First-principles data

isotropic Eliashberg theory in r2SCAN run on trigonal ScCu2P2 in P-3m1 finished: superconducting critical temperature Tc (isotropic Migdal–Eliashberg, r2SCAN, with any spin–orbit coupling correction) = 0.0 K
isotropic Eliashberg theory in r2SCAN run on hexagonal CrRu5B12 in P-62m, spin-orbit: if heavy finished: superconducting critical temperature Tc (isotropic Migdal–Eliashberg, r2SCAN, with any spin–orbit coupling correction) = 0.0 K